Simulation summary

At the r2SCAN+rVV10 level, fcc Cu(111) on hexagonal Pt2Si3(0001) shows an interfacial work of separation of 2.71 J m⁻², a minimum interfacial distance of 2.23 Å and a contact potential difference (CPD) of 0.517 eV.
At the r2SCAN+rVV10 level, Fm-3m HoTe(100) on P-3m1 TiS2(0001) (remark: this method failed a lab check: work of separation) shows an interfacial work of separation of 1.80 J m⁻².
According to r2SCAN+rVV10, TaN(11-20) [P-6m2] on orthorhombic MgSiN2(010) (remark: this method failed a lab check: work of separation) has an interfacial work of separation of 3.13 J m⁻².
According to r2SCAN+rVV10, cubic ZrO2(111) on cubic MgS(100) has an interfacial work of separation of 0.58 J m⁻², a minimum interfacial distance of 2.02 Å and a dipole potential step across the interface of -0.02 eV.